Computed values

| crystal | symmetry | method | result |
|---|---|---|---|
| orthorhombic TiHf2C3 | Pnma | r²SCAN | shortest Ti–C distance 2.20 Å; shortest Hf–C distance 2.26 Å |
| C13H18ClNO | P-1 | r2SCAN+rVV10 shifted to the HSE06 gap | photon energy hν at the 1 per micron onset of direct absorption 4.70 eV; calculated excess of the optical onset over the energy gap 0.01 eV; photon energy hν at the 10 per micron onset of direct absorption 4.77 eV; optical absorption coefficient for vertical transitions at a wavelength of 589 nm 0.00 per μm; theoretical maximum power conversion efficiency of a 0.5 μm thick solar cell from direct absorption 0.0 % |
| tetragonal Zr4CN | I41md | r²SCAN | wavelength of the dip in R(λ) 400 nm; reflectivity at the dip 37 % |
| tetragonal AlPd9Ti2 | P4/mmm | r²SCAN | per-atom electron population of the occupied Ti(3d) states 2.6; titanium 3d band centre (filled states only, Fermi level at zero) -2.52 eV; per-atom electron population of the occupied Pd(4d) states 9.3; palladium 4d band centre (filled states only, Fermi level at zero) -3.06 eV; per-atom electron population of the occupied Al(3p) states 1.9; aluminum 3p band centre (filled states only, Fermi level at zero) -3.96 eV |
| monoclinic RhLu3O6 | P21/c | r2SCAN+rVV10 | average volume per atom 12.0 Å³ per atom |
| monoclinic Sn2CuPdLa | P21/m | r²SCAN | ħω_p 4.85 eV; v_F,rms 6.67 ×10⁵ m/s; ρ_0 × λ 14.8 ×10⁻¹⁶ Ω m²; lowest plasma frequency ω_p 3.86 eV; max. plasma freq. 5.32 eV; ρ × λ (best axis) 12.3 ×10⁻¹⁶ Ω m² |
| monoclinic Zn2Mg2SrBaP4 | P21/m | r2SCAN+rVV10 | bulk modulus 62 GPa |
| monoclinic VAl2La3O9 | C2/m | HSE06 | calculated band gap E_g 2.69 eV |
| hexagonal Sn3Mg6Ca2 | P-62m | r²SCAN | Ca 3d projected DOS at the Fermi level (states/eV per Ca atom) 0.35; Sn 5s projected DOS at the Fermi level (states/eV per Sn atom) 0.013; Sn 5p projected DOS at the Fermi level (states/eV per Sn atom) 0.30 |
| cubic Ga4SbAs3 | P-43m | r2SCAN+rVV10 | electron band mass 0.05 m_0 |
| NaLi4I5 | I4/mmm | r2SCAN+rVV10 | hole effective mass in the ab plane 1.3 m_0; m_h* along c 2.1 m_0 |
| orthorhombic barium disilicide | Pnma | r²SCAN | modulus of rigidity (G) 21 GPa; Young's modulus (Y) 51 GPa |